Simulation summary

| Formula | Symmetry | Functional | Result |
|---|---|---|---|
| La4PtAgAu2 | R-3m | r2SCAN meta-GGA | volume of the unit cell (hexagonal axes) 634.1 Å³; number of formula units Z 3 |
| AgAu7Ga3 | C2/m | r2SCAN meta-GGA | volume of the unit cell 408.8 Å³; number of atoms in the cell 22; volume per atom 18.58 Å³ |
| RbO3 | I4/mcm | SevenNet-l3i5 (machine-learned potential) | volume of the conventional unit cell 639.6 Å³; number of atoms in the cell 32 |
| MgZn2SSe2 | P3m1 | PET-OMat-S (machine-learned potential) | unit cell volume 140.9 Å³; number of formula units Z 1; volume per atom 23.48 Å³ |
| larnite (Ca2SiO4) | - | r2SCAN meta-GGA | cell volume V 343.3 Å³; number of atoms in the cell 28 |
| rock-salt TiN | Fm-3m | DFT (PBEsol) | cell volume (Z = 4) 74.33 Å³ |
| Cs2PbCuBr6 | Fm-3m | DFT (PBEsol) | volume of the unit cell 1291 Å³; number of formula units Z 4; volume per atom 32.29 Å³ |
| Ba2CuO2Cl | R-3m | r²SCANh | unit cell volume (hexagonal axes) 448.9 Å³; number of formula units Z 3 |
| TlGa4AlSb6 | P3m1 | DFT-LDA | cell volume V (12 atoms) 349.9 Å³ |
| CsRbMg2SbP | P-3m1 | r2SCAN meta-GGA | volume of the unit cell 425.7 Å³; number of formula units Z 2; volume per atom 35.48 Å³ |
| La2RuAlO6 | I4/m | MACE-MPA-0 (machine-learned potential) | volume of the unit cell 238.9 Å³; number of formula units Z 2 |
| Ti6PbBi | Pm-3 | DFT (PBEsol) | unit-cell volume (Z = 1) 143.2 Å³ |